First-principles data

Na$_{6}$O(AsO$_{4}$)Br (F$\bar{4}$3m, no. 216)
functional: r2SCAN
As 4s orbital occupancy per atom: 0.5
occupied As 4s band centre relative to the VBM: -8.82 eV
As 4p orbital occupancy per atom: 1.2
occupied As 4p band centre relative to the VBM: -5.32 eV
O 2p orbital occupancy per atom: 5.2
occupied O 2p band centre relative to the VBM: -2.44 eV

KGeBr3 (P21/m)
functional: r2SCAN+rVV10
K 3p orbital occupancy per atom: 6.0
occupied K 3p band centre relative to the VBM: -12.49 eV
Ge 4s orbital occupancy per atom: 1.8
occupied Ge 4s band centre relative to the VBM: -5.82 eV
Ge 4p orbital occupancy per atom: 1.8
Br 4p orbital occupancy per atom: 5.4

1T-PtSe2 (P-3m1)
functional: r2SCAN+rVV10
Pt 5d orbital occupancy per atom: 8.4
band center ε_5d − E$_{F}$ of occupied Pt states: -4.60 eV
Se 4p orbital occupancy per atom: 4.3
band center ε_4p − E$_{F}$ of occupied Se states: -4.10 eV

BaMgZn$_{2}$ (Pnma, no. 62)
functional: r2SCAN
Ba 5p orbital occupancy per atom: 6.0
band center ε_5p − E$_{F}$ of occupied Ba states: -14.11 eV
Zn 3d orbital occupancy per atom: 10
band center ε_3d − E$_{F}$ of occupied Zn states: -7.44 eV

NiPt(BO$_{3}$)$_{2}$ (R$\bar{3}$, no. 148)
functional: r2SCAN+U
Ni 3d orbital occupancy per atom: 8.2
occupied Ni 3d band centre relative to the VBM: -2.77 eV
Pt 5d orbital occupancy per atom: 7.7
occupied Pt 5d band centre relative to the VBM: -3.52 eV
B 2p orbital occupancy per atom: 1.0
occupied B 2p band centre relative to the VBM: -5.58 eV

Nb6FeIn (Pm-3)
functional: r2SCAN
In 5p orbital occupancy per atom: 2.3
band center ε_5p − E$_{F}$ of occupied In states: -2.76 eV

Zn$_{5}$Ga$_{2}$Al$_{2}$ (Imma, no. 74)
functional: r2SCAN
Al 3p orbital occupancy per atom: 2.7
band center ε_3p − E$_{F}$ of occupied Al states: -4.35 eV

RbCaSbS$_{4}$ (P2$_{1}$/m, no. 11)
functional: r2SCAN+rVV10
Rb 4p orbital occupancy per atom: 6.0
occupied Rb 4p band centre relative to the VBM: -10.02 eV
Sb 5s orbital occupancy per atom: 1.3
occupied Sb 5s band centre relative to the VBM: -10.60 eV
Sb 5p orbital occupancy per atom: 2.5
S 3p orbital occupancy per atom: 4.9